- C14 Os<sub>2</sub>Ce (P6<sub>3</sub>/mmc, no. 194): GGA-PBEsol unit cell volume (Z = 4) 213.8 Å³
- TaNb5N6 (Pmm2): GGA-PBE volume of the conventional unit cell (Z = 1) 130.6 Å³
- Zn<sub>2</sub>PdLaSi (I4mm, no. 107): optB88-vdW unit cell volume 196.5 Å³, number of atoms in the cell 10, volume per atom 19.65 Å³
- HfMo5CN5 (P3m1): PET-MAD-S 1.6 (machine-learned potential) cell volume 125.0 Å³, number of formula units Z 1, volume per atom 10.42 Å³